First-principles data

At the PBEsol level, manganese monoselenide (MnSe) (space group R-3m) shows a cell volume V (hexagonal axes, Z = 3) of 111.5 Å³ and a volume per atom of 18.59 Å³.
At the r2SCAN level, Ba2Nb2O5 (space group Cmmm) shows a cell volume V of 552.2 Å³ and a number of atoms in the cell of 36.
According to PET-OMAD-S (machine-learned potential), Al3GaP2N2 (space group I4/mmm) has a cell volume V of 202.7 Å³, a number of formula units Z of 2 and a volume per atom of 12.67 Å³.
At the r2SCAN+rVV10 level, Ag2GaBS4 (space group I-4) shows a cell volume V (16 atoms) of 296.5 Å³ and a volume per atom of 18.53 Å³.
At the rVV10 level, Pb5S2I6 (space group C2/m) shows a cell volume V of 961.2 Å³ and a number of formula units Z of 2.
According to r2SCAN, Cu3PS4 (space group P21) has a cell volume V of 284.6 Å³ and a number of formula units Z of 2.
At the vdW-DF-cx level, ditin trisulfide (Sn2S3) (space group P63/mmc) shows a cell volume V (10 atoms) of 230.0 Å³.
According to r2SCAN, Mg2CdWTe6 (space group Imm2) has a cell volume V (20 atoms) of 767.2 Å³.
According to PBEsol, Zr2Ti2S7Se (space group Cm) has a cell volume V (24 atoms) of 503.4 Å³.
At the MACE-MPA-0 (machine-learned potential) level, TiPd5 (space group Cmmm) shows a cell volume V of 183.5 Å³ and a number of atoms in the cell of 12.
According to HSE06, CuAgAl2S3Te (space group P1) has a cell volume V of 176.0 Å³, a number of atoms in the cell of 8 and a volume per atom of 22.00 Å³.
At the revPBE level, titanium orthosilicate (TiSiO4) (space group C2) shows a cell volume V (24 atoms) of 432.4 Å³ and a volume per atom of 18.01 Å³.